{"compound": "tetragonal Si16BC14N", "space_group": "P-42m", "method": "HSE06 with spin-orbit coupling where it matters, at 300 K", "HSE06 hole DOS mass [m₀]": 2.80}
{"compound": "tetragonal Mg3Cd2Se5 (magnesium cadmium selenide)", "space_group": "I-4m2", "method": "HSE06 with spin-orbit coupling where it matters, at 300 K", "HSE06 hole DOS mass [m₀]": 1.15}